Calculated properties

Compound & Symmetry & Case & Method & Remark & Result & observed \\
\hline
carbon (C) & No. 227 & substitutional Si complexed with substitutional Ge & hybrid DFT (HSE06) & - & binding energy (positive if they attract) (Ge_C(0) + Si_C(0) + h⁺ → Ge_C–Si_C(+1)) -2.29 eV; binding energy (positive if they attract) (Ge_C(0) + Si_C(0) → Ge_C–Si_C(0)) -2.77 eV & - \\
Ba2Sr(BO3)2 & R-3m & - & hybrid DFT (HSE06) & - & calculated least direct gap 5.21 eV; calculated band gap with spin-orbit coupling 5.21 eV & - \\
Zn4S2SeTe & I-42m & - & Stillinger-Weber (force field) & - & lowest optical phonon at the zone centre (negative if imaginary) 117.9 cm⁻¹ & - \\
La₂Pt₃InGa₄ & No. 115 & - & DFT (r2SCAN) & - & mean Bader basin volume (La) 21.8 Å³; mean Bader basin volume (Pt) 25.6 Å³; mean Bader basin volume (In) 20.7 Å³; mean Bader basin volume (Ga) 15.5 Å³ & - \\
Mn₂Pd₃O₈ & No. 12 & - & r2SCAN+U & - & mean Bader basin volume (Mn) 11.2 Å³; mean Bader basin volume (Pd) 11.0 Å³; mean Bader basin volume (O) 12.2 Å³ & - \\
R-3m Bi2GeTe4(0001) on C2/m As2Te3(001), fit 2 & - & - & r2SCAN+rVV10 with HSE06 band edges & - & valence offset (film less substrate) -0.355 eV; conduction offset (film less substrate) -0.676 eV & - \\
La₅CuPb₃ & No. 193 & - & DFT (r2SCAN) & - & magnetisation 0.075 T; spin polarisation at Fermi level 64 % & - \\
KLaTi₂O₆ & No. 12 & - & DFT-PBEsol & without LO-TO splitting & top optical phonon 824 cm-1 & - \\
MnPtF₆ & No. 148 & (011̄2)-oriented surface, top layer F, then 2 F & r2SCAN+U & - & outer atoms move out from slab middle (F) 0.02 Å & - \\
zircon (ZrSiO₄) & - & - & HSEsol & - & calculated smallest direct gap 6.730 eV & - \\
Tl₂PtTe₃O₁₂ & No. 166 & - & r2SCAN + spin-orbit coupling & - & valence spin splitting 0.00 meV; valence spin splitting coefficient α 0.00 eV Å; conduction spin splitting 0.00 meV; conduction spin splitting coefficient α 0.00 eV Å & - \\
calcium titanate (CaTiO₃) & No. 148 & - & hybrid DFT (HSE06) & - & calculated band gap 5.43 eV & CaTiO3 (perovskite): band gap = 3.5 eV (approximate value) \\
Mo₃AsP₂ & No. 155 & R32 order with 58% unlike pairs & PET-MAD-S 1.6 (machine-learned potential) & - & volume 15.0 Å³/atom & - \\
AlMo & No. 12 & - & hybrid DFT (HSE06) & - & density of states within about 0.2 eV of the Fermi level 0.434 states/eV per atom; shear modulus (Hill average) 86.38 GPa; Young's modulus (Hill average) 224.3 GPa; Poisson's ratio (Hill average) 0.298; longitudinal speed of sound in a polycrystal 6.663 km/s; transverse speed of sound in a polycrystal 3.573 km/s & - \\
ScTi₂PtN & No. 140 & - & DFT (r2SCAN) & - & reflectance (450 nm) 42 %; reflectance (550 nm) 52 %; reflectance (633 nm) 58 %; reflectance (650 nm) 58 % & - \\
Sr₆ScAl(BO₃)₆ & No. 148 & La atom occupying a Sr lattice site & hybrid DFT (HSE06) & further charges may be stable & transition level above valence band (+1/-1) 5.81 eV; transition level below conduction band (+1/-1) 1.08 eV; transition level above valence band (-1/-3) 6.50 eV; transition level below conduction band (-1/-3) 0.39 eV & - \\
palladium sulfite (PdSO₃) & No. 11 & - & r2SCAN + spin-orbit coupling & - & valence spin splitting 0.00 meV; valence spin splitting coefficient α 0.00 eV Å; conduction spin splitting 0.00 meV; conduction spin splitting coefficient α 0.00 eV Å & - \\
CrRu3Ir12 & P4/mmm & - & DFT (r2SCAN) & - & volume 14.0 Å³/atom & - \\
Li₂In₂Se₃Te & No. 5 & - & hybrid DFT (HSE06) & - & calculated smallest direct gap 2.375 eV & - \\
InSnBr₄ & No. 12 & - & DFT (r2SCAN) & - & energy of formation -0.83 eV/atom & - \\
TiW₃ & No. 71 & - & DFT (r2SCAN) & metallic, and in good metals electrons carry most of the heat & electronic thermal conductivity by Wiedemann Franz at 300 K 64 W/(m K); bulk over shear modulus 2.71; longitudinal sound speed 4.93 km/s; transverse sound speed 2.45 km/s; mean sound speed 2.75 km/s; Debye temperature 326 K; minimum lattice thermal conductivity 0.87 W/(m K) & - \\
CuCNH₂S₂ & No. 19 & - & DFT (r2SCAN) & - & elastic constant (C11) 82.4 GPa; elastic constant (C12) 18.7 GPa; elastic constant (C13) 21.2 GPa; elastic constant (C22) 36.4 GPa; elastic constant (C23) 18.0 GPa; elastic constant (C33) 59.7 GPa & - \\
CdBeTe₂ & No. 8 & - & r2SCAN + spin-orbit coupling & - & r2SCAN gap with the coupling 1.94 eV & - \\
C₁₄H₁₀Ag₂N₂O₉ & No. 15 & - & r2SCAN+rVV10 shifted to the HSE06 gap & - & refractive index at long wavelengths 1.86; electronic permittivity 3.46; refractive index at 589 nm 1.92; birefringence at long wavelengths 0.320; birefringence at 589 nm 0.345; Abbe number 18 & - \\